{"formula": "RhPtGe2", "sg": "P21/m", "xc": "r²SCAN", "real part of the relative permittivity at 633 nm": 11, "absorptive part ε_2 of the complex permittivity for 633 nm light": 21}
{"formula": "NaVF₄", "sg": "P2₁/c, No. 14", "xc": "r2SCAN+U", "maximum phonon frequency [cm^-1]": 653, "highest Γ-point LO phonon wavenumber [cm^-1]": 653, "average phonon frequency [cm^-1]": 283, "Debye characteristic temperature from the first moment of the phonon spectrum [K]": 543, "widest phononic band gap [cm^-1]": 0, "vibrational zero-point energy [meV per atom]": 52.6}
{"formula": "Sr₂MgSn", "sg": "Fm3̄m, No. 225", "xc": "r²SCAN", "compression modulus [GPa]": 28}
{"formula": "YSc₃O", "sg": "P2₁/c, No. 14", "xc": "r²SCAN", "elastic constant C46 [GPa]": -2.4}
{"formula": "ordered In₀.₅Ga₁.₅O₃", "sg": "Cm, No. 8", "xc": "r²SCAN", "average Bader charge of In [e]": 2.00, "average Bader charge of Ga [e]": 1.96, "average Bader charge of O [e]": -1.31}
{"formula": "As₂Se₃", "sg": "Pnma, No. 62", "xc": "r2SCAN+rVV10", "energy above the convex hull [meV per atom]": 34, "energy of cohesion [eV per atom]": 2.95, "theoretical density [g cm⁻³]": 5.15, "lab value": "As2Se3 (monoclinic, P21/c): density = 4.85 g/cm³ (single crystal, 293 K); As2Se3 (phase not stated): cohesive energy = 2.93 eV per atom (heats of formation)"}
{"formula": "ordered CaIn₀.₂₅Ga₀.₇₅", "sg": "Pmm2, No. 25", "xc": "r²SCAN", "average QTAIM atomic volume of Ca [Å³]": 16.1, "average QTAIM atomic volume of In [Å³]": 40.7, "average QTAIM atomic volume of Ga [Å³]": 36.6}
{"formula": "Rb₃VF₆", "sg": "C2/m, No. 12", "xc": "r2SCAN+U", "conduction-band density-of-states effective mass [m_0]": 22, "N_C (300 K) [cm⁻³]": 2.5e+21, "energy offset of the next same-spin conduction band [eV]": 1.86, "energy separation to the opposite-spin conduction band minimum [eV]": 1.25, "m*_DOS,h [m_0]": 21, "effective density of states for holes at T = 300 K [cm⁻³]": 2.5e+21}
{"formula": "ZrFe5", "sg": "P6/mmm", "xc": "r²SCAN", "interband imaginary permittivity ε″ at 3 eV": 17, "interband imaginary permittivity ε″ at 5 eV": 7.6}
{"formula": "LaCu₉Zn₂", "sg": "I4₁/amd, No. 141", "xc": "r²SCAN", "mean atomic volume [Å³ per atom]": 14.0}
{"formula": "KPbMoF₆", "sg": "P3̄1c, No. 163", "xc": "r2SCAN+U", "conduction-band density-of-states effective mass [m_0]": 2.9, "N_C (300 K) [cm⁻³]": 1.3e+20, "energy offset of the next same-spin conduction band [eV]": 0.20, "energy separation to the opposite-spin conduction band minimum [eV]": 0.06, "m_h* [m_0]": 37, "m*_DOS,h [m_0]": 19}
{"formula": "PbPdPaSe₃", "sg": "P2₁/m, No. 11", "xc": "r2SCAN+rVV10 shifted to the HSE06 gap", "static index of refraction (electronic only)": 3.05, "ε_∞": 9.28, "refractive index n (λ = 589 nm)": 3.10, "Δn (long-wavelength limit)": 0.222, "birefringence (λ = 589 nm)": 0.571, "direct optical absorption onset E_onset at 1 μm⁻¹ [eV]": 1.68}